Calculated properties

Calculations on SrRhRuO6 (P312) with r2SCAN yield a unit cell volume (Z = 1) of 123.2 Å³ and a volume per atom of 13.69 Å³. With r2SCAN, we obtain for Rh2AuSn (Fm-3m) a unit cell volume (16 atoms) of 257.0 Å³. Calculations on Al2 Cu1 (P-3m1) with r2SCAN yield a unit cell volume (3 atoms) of 42.69 Å³. With rev-vdW-DF2, we obtain for Hf1 P2 Sc1 (P4/mmm) a unit cell volume of 71.89 Å³ and a number of atoms in the cell of 4. With PBEsol, we obtain for LaIn2ScO6 (P1) a unit cell volume of 276.7 Å³ and a number of atoms in the cell of 20. With r2SCAN, we obtain for B1 Os1 Sr1 (P4/mmm) a unit cell volume (3 atoms) of 62.82 Å³. Calculations on Cr1 P4 V3 (Pm) with HSEsol yield a unit cell volume (Z = 1) of 98.54 Å³. With r2SCAN, we obtain for RuIr (Pmma) a unit cell volume (Z = 2) of 55.66 Å³. With PBEsol, we obtain for Cr1 N2 Ta1 (Imm2) a unit cell volume (8 atoms) of 75.02 Å³ and a volume per atom of 9.377 Å³. With r2SCAN, we obtain for Ge3 Si5 Ta2 W2 (Pm) a unit cell volume of 174.6 Å³, a number of formula units Z of 1 and a volume per atom of 14.55 Å³. Calculations on Ge1 Si1 Ti2 (C2/m) with PET-OMat-S (machine-learned potential) yield a unit cell volume of 123.9 Å³, a number of atoms in the cell of 8 and a volume per atom of 15.49 Å³. With r²SCAN+rVV10, we obtain for Br1 N1 Zr1 (R-3m) a unit cell volume (hexagonal axes, Z = 6) of 337.0 Å³ and a volume per atom of 18.72 Å³. Calculations on Ge1 Si1 Ta1 Ti1 (Pmm2) with PBEsol yield a unit cell volume (8 atoms) of 124.1 Å³ and a volume per atom of 15.51 Å³. Calculations on La1 Li1 Na1 Te4 Y1 (P2/m) with PBEsol yield a unit cell volume of 242.9 Å³ and a number of formula units Z of 1. With HSE06, we obtain for C2 Y1 (C2/m) a unit cell volume of 157.7 Å³ and a number of atoms in the cell of 12. Calculations on As2 Be2 Ge1 Sb2 Sn1 (C2) with PET-OMAD-S (machine-learned potential) yield a unit cell volume of 375.2 Å³ and a number of atoms in the cell of 16. Calculations on Bi2 Ge1 Te4 (I-4m2) with PBE yield a unit cell volume of 476.4 Å³, a number of formula units Z of 2 and a volume per atom of 34.03 Å³. With PBEsol, we obtain for Ga1 In1 Se3 (P63/mmc) a unit cell volume (10 atoms) of 245.8 Å³. Calculations on LaScRu (P4/nmm) with HSE06 yield a unit cell volume (Z = 2) of 139.9 Å³. Calculations on MgZnSe2 (P3m1) with PBE yield a unit cell volume of 100.7 Å³ and a number of formula units Z of 1. With PET-OMat-S (machine-learned potential), we obtain for Fe1 Mn1 Ni5 Pd1 (P4/mmm) a unit cell volume of 94.58 Å³ and a number of formula units Z of 1. Calculations on In2 N1 P1 (P3m1) with PBE+SOC yield a unit cell volume (Z = 1) of 85.77 Å³ and a volume per atom of 21.44 Å³. With r2SCAN, we obtain for Au3 Cs1 Te2 (P-3m1) a unit cell volume (6 atoms) of 214.8 Å³. With r²SCAN+rVV10, we obtain for Cu3SbSe4 (I-42m) a unit cell volume of 356.8 Å³ and a number of formula units Z of 2.